Computed values

At the PBEsol+DMFT level, W3Mn (space group Fm-3m) shows a Sommerfeld coefficient of 15.472 mJ/(mol K²). At the r²SCAN+rVV10 level, Cd2Sn2SbAs3 (space group C2) shows a constant-volume heat capacity (Cv, 50 K) of 82.4 J/(mol K), a constant-volume heat capacity (Cv, 100 K) of 143.2 J/(mol K), a constant-volume heat capacity (Cv, 200 K) of 181.6 J/(mol K), a constant-volume heat capacity (Cv, 298 K) of 191.2 J/(mol K), a constant-volume heat capacity (Cv, 600 K) of 197.6 J/(mol K) and a constant-volume heat capacity (Cv, 1000 K) of 198.4 J/(mol K). At the DFT-r2SCAN level, Ca2Pd6Te (space group C2/m) shows an energy above hull (E_hull) of 79 meV/atom, an E_coh of 4.05 eV atom⁻¹, a N(E_F) of 0.53 per eV per atom, a bare Sommerfeld coefficient of 11.25 mJ/(mol K²), a density of 8.13 g cm⁻³ and a formation enthalpy with spin-orbit coupling of -0.595 eV atom⁻¹. At the DFT-r2SCAN level, Er3Rh4Ge13 (space group Pm-3n) shows an energy above hull (E_hull) of 73 meV/atom, a N(E_F) of 0.27 per eV per atom, a bare Sommerfeld coefficient of 12.8 mJ/(mol K²) and a density of 8.68 g cm⁻³. According to DFT-r2SCAN, Nb4AlC2P (space group P-6m2) has an energy above hull (E_hull) of 36 meV/atom, an E_coh of 6.72 eV atom⁻¹, a N(E_F) of 0.38 per eV per atom, a bare Sommerfeld coefficient of 7.12 mJ/(mol K²) and a density of 6.65 g cm⁻³. According to DFT-r2SCAN, BaLaSn2 (space group Cmcm) has an energy above hull (E_hull) of 33 meV/atom, an E_coh of 3.97 eV atom⁻¹, a N(E_F) of 0.48 per eV per atom, a bare Sommerfeld coefficient of 4.52 mJ/(mol K²), a density of 5.89 g cm⁻³ and a formation enthalpy with spin-orbit coupling of -0.853 eV atom⁻¹. At the PBEsol+DMFT level, TaNb2W3 (space group P4/mmm) shows a Sommerfeld coefficient of 9.378 mJ/(mol K²). At the DFT-r2SCAN level, Mg6In2Ga (space group P-62m) shows an energy above hull (E_hull) of 0.0 meV/atom, an E_coh of 2.14 eV atom⁻¹, a N(E_F) of 0.30 per eV per atom, a bare Sommerfeld coefficient of 6.30 mJ/(mol K²) and a density of 3.78 g cm⁻³. According to DFT-r2SCAN, Sc4CoZn (space group F-43m) has an energy above hull (E_hull) of 28 meV/atom, an E_coh of 3.94 eV atom⁻¹, a N(E_F) of 0.81 per eV per atom, a bare Sommerfeld coefficient of 11.46 mJ/(mol K²) and a density of 4.34 g cm⁻³. At the r²SCAN+rVV10 level, a-B–N (54 at.% B and 46 at.% N, mass density 2.151 g cm⁻³) (remark: a learned potential made the glass) shows a vibrational entropy at 300 K of 0.894 k_B per atom and a vibrational zero-point energy of 143 meV/atom. According to DFT-r2SCAN, TiPd14In (space group P4/mmm) has an energy above hull (E_hull) of 31 meV/atom, an E_coh of 4.33 eV atom⁻¹, a N(E_F) of 0.85 per eV per atom, a bare Sommerfeld coefficient of 32.2 mJ/(mol K²) and a density of 11.32 g cm⁻³. At the PBEsol+DMFT level, Pd3WS3Se2 (space group Cm) shows a Sommerfeld coefficient of 9.441 mJ/(mol K²).